SnGeSi [P3m1]; r2SCAN; unit cell volume: 154.3 Å³; number of atoms in the cell: 6
AlKO₃ [P4mm, no. 99]; r²SCAN-L; unit cell volume: 69.11 Å³; number of atoms in the cell: 5
ZnRu₂Ge [P4/mmm, no. 123]; PBE; unit cell volume: 55.50 Å³; number of atoms in the cell: 4
YNdB₂N₄ [P1, no. 1]; r2SCAN; unit cell volume (Z = 3): 280.6 Å³
MnV₆Ge [Pm3̄, no. 200]; r2SCAN; unit cell volume: 104.7 Å³; number of formula units Z: 1
Sr2NH [R-3m]; PBE+D4; unit cell volume (hexagonal axes): 233.9 Å³; number of formula units Z: 3
GaIn₇P₆As₂ [Pm, no. 6]; PBE; unit cell volume: 427.2 Å³; number of atoms in the cell: 16; volume per atom: 26.70 Å³
CuRh₂Mg₃ [P4/mmm, no. 123]; r2SCAN; unit cell volume: 89.16 Å³; number of atoms in the cell: 6
CuPd₆Mg₂ [P4₂/mnm, no. 136]; r2SCAN; unit cell volume: 265.5 Å³; number of formula units Z: 2
lutetium sulfide [Pnma, no. 62]; PET-OMAD-S+D3(BJ) (machine-learned potential); unit cell volume (20 atoms): 376.5 Å³
Ni₆ZrSi₄ [P6̄m2, no. 187]; AM05; unit cell volume: 131.0 Å³; number of formula units Z: 1
TeSe2 [C2]; r²SCAN+D3(BJ); unit cell volume (Z = 2): 174.1 Å³
CrZr3Se8 [R-3m]; r²SCAN+rVV10; unit cell volume (hexagonal axes): 897.8 Å³; number of formula units Z: 3; volume per atom: 24.94 Å³
C14 TaCo2 [P63/mmc]; PBE; unit cell volume (Z = 4): 152.2 Å³
CuW₂Ta₂ [I4/mmm, no. 139]; r2SCAN; unit cell volume: 159.3 Å³; number of formula units Z: 2
LaPdGa2Si [Imm2]; PBEsol; unit cell volume: 184.8 Å³; number of formula units Z: 2; volume per atom: 18.48 Å³
ZnGa3ON3 [Pmn21]; r2SCAN; unit cell volume: 183.7 Å³; number of atoms in the cell: 16
RhRu [P2/m, no. 10]; PBE; unit cell volume: 111.4 Å³; number of atoms in the cell: 8; volume per atom: 13.93 Å³
MgCs₂GeCl₆ [Fm3̄m, no. 225]; PBEsol; unit cell volume: 1085 Å³; number of atoms in the cell: 40
ilmenite NiTiO3 [R-3]; BEEF-vdW; unit cell volume (hexagonal axes, 30 atoms): 312.0 Å³
Al₄CuNiIr₂ [Amm2, no. 38]; r²SCAN+rVV10; unit cell volume: 205.9 Å³; number of atoms in the cell: 16
NiSr₆Ba₂₃O₃₀ [P1, no. 1]; PBE0; unit cell volume (Z = 1): 1214 Å³; volume per atom: 20.23 Å³
CsEr6CI12 [R-3]; r2SCAN; unit cell volume (hexagonal axes, 60 atoms): 2219 Å³
HgTeSeS [C2/m, no. 12]; MACE-MPA-0+D3(BJ) (machine-learned potential) (remark: doubtful: it relaxed to a cell whose proportions differ from the given one's by over 8%); unit cell volume: 416.9 Å³; number of atoms in the cell: 16; volume per atom: 26.06 Å³
Cs₂SiO₄H₂ [P1̄, no. 2]; r2SCAN; unit cell volume: 305.3 Å³; number of formula units Z: 2
ordered RuGe₀.₅Si₀.₅ [P2₁, no. 4]; PBEsol; unit cell volume (8 atoms): 107.8 Å³; volume per atom: 13.48 Å³
SnTi [I4/mmm, no. 139]; HSE06; unit cell volume: 170.2 Å³; number of formula units Z: 4
ordered Ta₁.₅Nb₀.₅O₅ [Pm, no. 6]; PET-OMAD-S (machine-learned potential); unit cell volume: 192.8 Å³; number of atoms in the cell: 14
Sr2Ca2Sb2Se [I4/mmm]; r²SCAN+rVV10; unit cell volume (14 atoms): 483.9 Å³; volume per atom: 34.57 Å³
Pb7Se3Te4 [R-3m]; SCAN; unit cell volume (hexagonal axes): 1343 Å³; number of formula units Z: 3; volume per atom: 31.97 Å³
PtNi₃Ag₃O₈ [C2/m, no. 12]; r²SCAN+U; unit cell volume: 376.8 Å³; number of atoms in the cell: 30; volume per atom: 12.56 Å³
Al₄Cu₂Rh [Cmmm, no. 65]; r2SCAN; unit cell volume: 199.3 Å³; number of formula units Z: 2